crystal	symmetry	functional	result
TiVRuC	P-3m1	MACE-MPA-0 (machine-learned potential)	unit cell volume (8 atoms) 97.56 Å³; volume per atom 12.19 Å³
Ti<sub>2</sub>ZrS<sub>5</sub>Se	P3m1	PBE+D3(BJ)	unit cell volume 177.0 Å³; number of atoms in the cell 9